With r2SCAN+rVV10, we obtain for orthorhombic Ti5NbCo6 (Immm) a D(E) averaged from about 0.4 eV below to about 0.4 eV above EF of 0.808 states/eV per atom.

Calculations on the 121Sb Mössbauer spectrum of trigonal RbLi2ScSb2 (P-3m1) with r2SCAN+rVV10 yield a Sb Mössbauer isomer shift with respect to InSb of 1.44 mm/s, a Mössbauer quadrupole coupling of antimony of -0.43 mm/s, a Vzz(Sb) of 0.97 ×10²¹ V/m² and a ηQ(Sb) of 0.00.